DFT results

r2SCAN predicts that HfPt2Au (I4/mmm) (-0.5% (001) biaxial strain) has a lattice strain perpendicular to the (001) planes of 0.564 %.